First-principles data

We ran LDA on NiPd2Sn4 in No. 8 (-4.5% biaxial strain in the (010) plane) and found that its density of states within about 0.2 eV of the Fermi energy is 0.397 states/eV per atom. When IrNiCu in No. 107 (at 7.5 GPa) is calculated with HSE06, the density of states within about 0.2 eV of the Fermi energy is 0.693 states/eV per atom and the average Fermi velocity is 4.007 10⁵ m/s. When LaPdGaSi in R3m is calculated with optB88-vdW, the density of states within about 0.2 eV of the Fermi energy is 0.449 states/eV per atom and the average Fermi velocity is 5.288 10⁵ m/s. When HfZrTi2N4 in R3m (at 3 GPa) is calculated with PBEsol, the density of states within about 0.2 eV of the Fermi energy is 0.333 states/eV per atom. We ran HSE06 on Ta4WRu in No. 123 and found that its density of states within about 0.2 eV of the Fermi energy is 0.413 states/eV per atom. We ran r²SCAN+rVV10 on TiPt2SSe5 in P3m1 and found that its density of states within about 0.2 eV of the Fermi energy is 0.131 states/eV per atom. We ran r²SCAN+SOC on ScPTe in No. 129 and found that its density of states within about 0.2 eV of the Fermi energy is 0.420 states/eV per atom. We ran PBEsol on V2MoFe in No. 225 and found that its density of states within about 0.2 eV of the Fermi energy is 0.545 states/eV per atom, its modulus of rigidity (Hill average) is 117.0 GPa, its E_VRH is 303.5 GPa, its stiffness matrix element C11 is 473.7 GPa, its stiffness matrix element C12 is 135.9 GPa and its stiffness matrix element C44 is 91.23 GPa. We ran HSE06 on Sr5AgZn4(110) surface in No. 123 (5.4 Å film) (remark: doubtful) and found that its density of states within about 0.2 eV of the Fermi energy is 0.624 states/eV per atom. When LaSr3Pd in I4mm is calculated with r2SCAN (remark: doubtful: the average over energy may be far from the value at the Fermi level itself, and can even change the other way), the density of states within about 0.2 eV of the Fermi energy is 0.989 states/eV per atom. When HfZn2 in No. 191 is calculated with rSCAN, the density of states within about 0.2 eV of the Fermi energy is 0.562 states/eV per atom and the average Fermi velocity is 5.057 10⁵ m/s. We ran r2SCAN on InSb (indium antimonide) in No. 160 (on the lattice of BiSb) and found that its density of states within about 0.2 eV of the Fermi energy is 0.726 states/eV per atom and its average Fermi velocity is 8.340 10⁵ m/s. We ran HISS on HfTiNS in No. 160 and found that its density of states within about 0.2 eV of the Fermi energy is 0.468 states/eV per atom and its average Fermi velocity is 5.241 10⁵ m/s. When MnFeO2 in No. 123 is calculated with rVV10, the density of states within about 0.2 eV of the Fermi energy is 0.685 states/eV per atom, the average Fermi velocity is 3.486 10⁵ m/s, the spin polarisation near the Fermi level is -37.33 % and the max. atomic spin moment m_s is 3.063 Bohr magnetons. We ran PBEsol on Ba2Ag4CuGe3 in P-4m2 (+1.5% biaxial strain in the (001) plane) (remark: doubtful) and found that its density of states within about 0.2 eV of the Fermi energy is 0.407 states/eV per atom. When Ag2Te2Se in No. 12 is calculated with HSE06, the density of states within about 0.2 eV of the Fermi energy is 0.377 states/eV per atom. We ran TPSS on KZrTe2 in No. 160 and found that its density of states within about 0.2 eV of the Fermi energy is 0.594 states/eV per atom and its average Fermi velocity is 3.766 10⁵ m/s. When NbAu2Co in No. 123 is calculated with PBEsol, the density of states within about 0.2 eV of the Fermi energy is 1.316 states/eV per atom, the average Fermi velocity is 1.923 10⁵ m/s, the spin polarisation near the Fermi level is 41.49 %, the modulus of rigidity (Hill average) is 39.62 GPa, the E_VRH is 111.4 GPa and the stiffness matrix element C11 is 233.0 GPa. We ran SOGGA11 on Ti5Si in No. 65 (remark: doubtful: the average over energy may be far from the value at the Fermi level itself, and can even change the other way) and found that its density of states within about 0.2 eV of the Fermi energy is 1.187 states/eV per atom. We ran SCAN on ordered ScTe0.5Se0.5 in No. 160 and found that its density of states within about 0.2 eV of the Fermi energy is 0.262 states/eV per atom, its average Fermi velocity is 2.558 10⁵ m/s and its energy relative to the P63/mmc phase is 36.58 meV/atom. We ran BEEF-vdW on Ti4GaSi in No. 97 and found that its density of states within about 0.2 eV of the Fermi energy is 0.871 states/eV per atom. When InTlBi2 in No. 122 is calculated with HSE06, the density of states within about 0.2 eV of the Fermi energy is 0.074 states/eV per atom. We ran r²SCAN+rVV10 on PtTaCl6 in No. 12 and found that its density of states within about 0.2 eV of the Fermi energy is 0.386 states/eV per atom. When ZrFeCo4 in No. 216 (-1.2% biaxial strain in the (001) plane) is calculated with HSE06, the density of states within about 0.2 eV of the Fermi energy is 0.450 states/eV per atom, the spin polarisation near the Fermi level is -15.45 % and the max. atomic spin moment m_s is 3.290 Bohr magnetons. We ran PBEsol on HfZrSnN in P-6m2 and found that its density of states within about 0.2 eV of the Fermi energy is 0.398 states/eV per atom, its modulus of rigidity (Hill average) is 80.97 GPa, its E_VRH is 206.9 GPa, its stiffness matrix element C11 is 244.2 GPa, its stiffness matrix element C12 is 97.51 GPa and its stiffness matrix element C13 is 112.8 GPa. When Ti2TaC in No. 194 (at 20 GPa) is calculated with AM05, the density of states within about 0.2 eV of the Fermi energy is 0.836 states/eV per atom. We ran SCC-DFTB (tight binding) on 4H-silver in No. 194 (-3% uniaxial strain along [0001], other dimensions held) and found that its density of states within about 0.2 eV of the Fermi energy is 0.338 states/eV per atom and its average Fermi velocity is 11.49 10⁵ m/s. We ran HSE06 on TiPd2 in No. 139 (-3% uniaxial strain along [001]) and found that its density of states within about 0.2 eV of the Fermi energy is 0.475 states/eV per atom, its average Fermi velocity is 3.878 10⁵ m/s, its energy relative to the unstrained structure is 5.948 meV/atom and its uniaxial tensile stress (negative in compression) is -4.234 GPa. When Mg2Zr2Au2AgZn in No. 115 is calculated with r²SCAN+SOC, the density of states within about 0.2 eV of the Fermi energy is 0.269 states/eV per atom. When Ta2RhNiCu2Al2 in No. 115 is calculated with SG4, the density of states within about 0.2 eV of the Fermi energy is 0.345 states/eV per atom. When CaIrO3 (calcium iridate) in No. 63 is calculated with HSE06 (remark: doubtful), the density of states within about 0.2 eV of the Fermi energy is 0.143 states/eV per atom and the max. atomic spin moment m_s is 0.548 Bohr magnetons. When PtIn4(101) surface in No. 125 (6.4 Å film) is calculated with WC (remark: doubtful), the density of states within about 0.2 eV of the Fermi energy is 0.504 states/eV per atom.